Ca4AlAs in P4/mmm | PET-OMat-S (machine-learned potential) | volume 32.4 Å³ per atom
AlLa6LuO2 in Pmma, orthorhombic | r2SCAN+D3(BJ) | volume 26.2 Å³ per atom